## Co3IrSb12 in R-3
r²SCAN results
computed smallest direct band-gap energy Eg,dir: 0.18 eV
computed Eg (with SOC): 0.17 eV

## C2H9GeNO in Pnma
HSE results
computed smallest direct band-gap energy Eg,dir: 4.97 eV
computed Eg (with SOC): 4.94 eV

## Rb3Na3CrBr8 in C2/m, monoclinic
HSE results
computed smallest direct band-gap energy Eg,dir: 3.04 eV

## Cs2AgPmI6 in P-3m1
HSE results
remark: 4f levels left out
computed smallest direct band-gap energy Eg,dir: 3.35 eV
computed Eg (with SOC): 3.16 eV
computed spin-orbit-corrected direct band-gap energy: 3.22 eV

## (O2)AuF6 in P-1
HSE results
computed smallest direct band-gap energy Eg,dir: 1.80 eV

## Zr2ON2 in Ibca, orthorhombic
r²SCAN results
computed smallest direct band-gap energy Eg,dir: 2.17 eV

## CuP4N7 in Pmn2_1, orthorhombic
HSE results
computed smallest direct band-gap energy Eg,dir: 4.47 eV
computed Eg (with SOC): 4.45 eV

## Rb2NaCrI6 in C2/m, monoclinic
HSE results
computed smallest direct band-gap energy Eg,dir: 2.12 eV
computed Eg (with SOC): 1.85 eV